Computed values

Formula; Space group; Method; Result
AgMo3O6(PO4)2; P21/m; r2SCAN+U; "electrons per atom (filled shells, Ag 4d) 9.9; band centre from the valence band top (filled shells, Ag 4d) -1.12 eV; electrons per atom (filled shells, Mo 4d) 3.4; band centre from the valence band top (filled shells, Mo 4d) -4.99 eV; electrons per atom (filled shells, P 3p) 1.0; band centre from the valence band top (filled shells, P 3p) -6.43 eV"
Ba2MnTeO6; Fm-3m; r2SCAN+U; "electrons per atom (filled shells, Te 5p) 1.2; band centre from the valence band top (filled shells, Te 5p) -6.37 eV; electrons per atom (filled shells, O 2p) 5.2; band centre from the valence band top (filled shells, O 2p) -3.14 eV"